Formula, Space group, Case, experiment, Functional, Result
Pb3GeO5, "P21, No. 4", hydrogen interstitial (H_i), -, "the study of a defect (r2SCAN, against HSE06's band edges)", "defect's formation energy in mid-gap, under the growth that favours it 0.39 eV"
Li2ScO2F, "Pmmn, No. 59", -, -, r2SCAN, mean Bader basin volume (Li) 3.0 Å³; mean Bader basin volume (Sc) 8.1 Å³; mean Bader basin volume (O) 14.3 Å³; mean Bader basin volume (F) 14.6 Å³
RuWO5, P21, -, -, r2SCAN+rVV10, volume 11 Å³ per atom
Y2ZnGa8, P4/mmm, -, -, r2SCAN, colour CIELAB (L*) 89; colour CIELAB (a*) -1; colour CIELAB (b*) 2; colour CIELAB (C*) 2
Nb2PtNi, "I4/mmm, No. 139", -, -, PBEsol, resistivity at 300 K 12 μΩ cm
Mn6CN, "R-3, No. 148", -, -, r2SCAN, mean Bader charge (Mn) 0.55 e; mean Bader charge (C) -1.65 e; mean Bader charge (N) -1.63 e
HfNiPtAl, F-43m, -, -, r2SCAN, nearest neighbours (Hf–Ni) 2.71 Å; nearest neighbours (Ni–Al) 2.71 Å; nearest neighbours (Pt–Al) 2.71 Å
Gd3NbO7, "Pnma, No. 62", -, -, HSE06, calculated band gap 4.4 eV
Sr2HoSbO6, "P21/c, No. 14", -, -, r2SCAN, elastic constant (C11) 246 GPa; elastic constant (C12) 115 GPa; elastic constant (C13) 91.1 GPa; elastic constant (C22) 246 GPa; elastic constant (C23) 80.0 GPa; elastic constant (C33) 276 GPa
Sr(N3)F, P21/m, -, -, r2SCAN shifted to the HSE06 gap, refractive index at long wavelengths 1.78; electronic permittivity 3.16; refractive index at 589 nm 1.81; birefringence at long wavelengths 0.693; birefringence at 589 nm 0.756; onset of direct absorption at 1 per μm 6.03 eV
SrZnGa2Sn, "Imm2, No. 44", -, -, r2SCAN, absorption of a small sphere in water (400 to 700 nm) 11 μm²/μm³; absorption of a small sphere in water (700 to 1350 nm) 4.2 μm²/μm³
double perovskite Sr2SmSbO6, -, "substitutional nitrogen impurity at the oxygen site (NO), Wyck. 4e, frac. coords [0.27, 0.69, 0.04]", -, r2SCAN with HSE06 band edges, emission width at 300 K (electron capture at charge 0) 0.64 eV
La3Ni2Si3, Cmcm, -, -, r2SCAN, states at the Fermi level per eV per atom of its element (La 5d) 0.56; states at the Fermi level per eV per atom of its element (La 4f) 0.071; states at the Fermi level per eV per atom of its element (Ni 3d) 0.42; states at the Fermi level per eV per atom of its element (Si 3p) 0.30
(20-1)-oriented Fe2InO4 surface, "P2/c, No. 13", "terminated by O over Fe, O, O, In, O, Fe and O, from the bulk band edges", -, r2SCAN, surface ionization energy 4.7 eV
LiPuVF6, "P-31c, No. 163", -, -, r2SCAN+U, calculated least direct gap 1.28 eV; calculated band gap with spin-orbit coupling 1.44 eV
LaY3Sc4O12, "Pm, No. 6", calculated at 300 K, -, r2SCAN, median free path (heat carriers) 32 nm; median speed (heat carriers) 3.7 km/s; median lifetime (heat carriers) 8.0 ps
C12H9Cl5FeN3P3, "P21/m, No. 11", -, -, r2SCAN+rVV10, electron density of states mass 4.6 m_e; effective density of conduction states at 300 K 2.5e+20 per cm³; distance to the next conduction band 0.00 eV; hole density of states mass 22 m_e; effective density of valence states at 300 K 2.6e+21 per cm³; distance to the next valence band 0.00 eV
CdTe, -, tellurium vacancy next to a substitutional arsenic impurity at the tellurium site (VTe–AsTe), -, HSE06, binding energy (positive if they attract) (Fermi level at mid-gap) 0.62 eV; binding energy (positive if they attract) (between neutral defects) 1.22 eV
TiCu4Sn, "F-43m, No. 216", -, -, r2SCAN + spin-orbit coupling, "orbital moments (spins along a, Ti) -0.019 μB"
GeAs, "R3m, No. 160", -, "GeAs (tetragonal high-pressure phase (distorted NaCl), quenched, I4mm): density = 6.1 g/cm³ (X-ray density)", r2SCAN, density 4.84 g/cm³; energy above competing phases 17 meV/atom; cohesive energy 3.42 eV/atom
Pd8AuIn2, "C2/m, No. 12", -, -, r2SCAN, states at the Fermi level per eV per atom of its element (Pd 4d) 0.36; states at the Fermi level per eV per atom of its element (Au 5d) 0.13; states at the Fermi level per eV per atom of its element (In 5s) 0.069; states at the Fermi level per eV per atom of its element (In 5p) 0.28
Sc3Ru2Au, "P4/mmm, No. 123", -, -, r2SCAN, shear modulus 62 GPa; Young's modulus 161 GPa
Sc2ZrNiAg2Al3, Amm2, -, -, r2SCAN, mean Bader charge (Sc) 1.57 e; mean Bader charge (Zr) 1.46 e; mean Bader charge (Ni) -3.07 e; mean Bader charge (Ag) -2.05 e; mean Bader charge (Al) 0.85 e
Bi2GeO5, "Cmc21, No. 36", -, -, HSE06, electronic permittivity 4.60; refractive index 2.15; birefringence 0.086; reflectance below the gap 0.133; electronic polarisability 15.3 Å³ per formula unit
monoclinic SrAl2O4, -, native oxygen interstitial (O_i), -, r2SCAN with HSE06 band edges, emission width at 300 K (hole capture at charge -2) 0.71 eV
LaPdAl2Ge, "C2, No. 5", -, -, vdW-DF-C09, calculated band gap 0.0 eV
dolomite-type BaB2SnO6, -, "biaxial ε∥ = -0.5%, (0001) plane", -, mTASK, calculated band gap 6.0 eV
Ba2Au3Al5, "Ibam, No. 72", -, -, r2SCAN, interband ε2 (3 eV) 9.9; interband ε2 (5 eV) 5.6
HoMoO4Br, "P-1, No. 2", -, -, r2SCAN, elastic constant (C24) 1.4 GPa; elastic constant (C25) -1.7 GPa; elastic constant (C26) 4.3 GPa; elastic constant (C34) 3.7 GPa; elastic constant (C35) 3.8 GPa; elastic constant (C36) 1.2 GPa
Ir2Te3, "R-3c, No. 167", -, -, r2SCAN, volume 23 Å³ per atom
ordered AgTe0.5S1.5, "Cc, No. 9", "substitutional phosphorus impurity at the sulfur site (PS), 4a site at x = 0.28, y = 0.13, z = 0.64, growth conditions giving the lowest defect formation energy", -, r2SCAN with HSE06 band edges, formation energy with Fermi level in mid gap 2.38 eV
Ag9InAl2, "P4/mmm, No. 123", -, -, r2SCAN, volume 17 Å³ per atom